DFT results

r²SCAN predicts that sulvanite-type Cu3TaSe4 has a volume of the unit cell (8 atoms) of 181.6 Å³.